Computed values

1. (SiO2)0.743(P2O5)0.086(CaO)0.114(Y2O3)0.057 glass: r²SCAN+rVV10 (remark: a learned potential made the glass) vibrational entropy at 300 K 1.89 k_B per atom, zero-point energy 97.9 meV/atom